Calculated properties

Task: estimate the r²SCAN result for Ga3Ge2O14SbSr3 (P321).
Answer: position of the strongest Raman peak 556 cm-1, percent area of the most intense Raman band 26, differential Raman cross section per unit volume of the strongest line 67 ×10⁻⁹ per cm per sr, Raman scattering efficiency integrated over the whole spectrum 260 ×10⁻⁹ per cm per sr and mean ε∞ 3.25

Task: estimate the r2SCAN+U result for CaCuGe2O6 (C2/c).
Answer: unsigned quadrupole coupling constant (QCC) of Cu 86.4 MHz, highest pure quadrupole resonance frequency of copper 43.2 MHz, zz component of the Ge electric-field-gradient tensor in its principal axis system -6.56 ×10²¹ V/m², electric field gradient asymmetry η at the germanium nucleus 0.15, unsigned quadrupole coupling constant (QCC) of Ge 31.1 MHz and highest pure quadrupole resonance frequency of germanium 5.17 MHz

Task: estimate the r²SCAN result for Ce2HfGeN5 (Cmc21).
Answer: magnetization 0.080 T and P(EF) 87 %

Task: estimate the r²SCAN result for ZrSi2-type Ge2Hf.
Answer: magnetic moment 0.00 μB per atom

Task: estimate the r2SCAN+rVV10 result for tetragonal LaOCl(001) deposited on cubic Rh(100) (remark: an idealized interface; this method failed its lab check).
Answer: relaxed-ion interfacial 1/C -0.8 m²/F and ΔEOT (relaxed ions) -0.3 Å

Task: estimate the r2SCAN+rVV10 result for Se2TbTl (R-3m).
Answer: incompressibility 46 GPa

Q: What does r2SCAN+rVV10 give for the (010) surface of Ho2PoS2 (Immm)?
A: The surface energy γ is 0.56 J/m^2.

Q: What does r2SCAN with HSE06 band edges give for Au3Cu on AlGaAs2(110) (remark: this method failed its lab check)?
A: The Ec − EF at the interface is 1.17 eV and the EF − Ev at the interface is 0.57 eV.